## YRh3Al2 (P6/mmm)
BEEF-vdW results
unit cell volume (6 atoms): 103.3 Å³